First-principles data

GaAlN$_{2}$ (space group P3m1)
functional: DFT (r2SCAN)
band edge's slope at 300 K (valence edge at a fixed lattice): 0.18 meV/K
band edge's zero point shift (valence edge at a fixed lattice): 146 meV
band edge's shift at 300 K (valence edge at a fixed lattice): 178 meV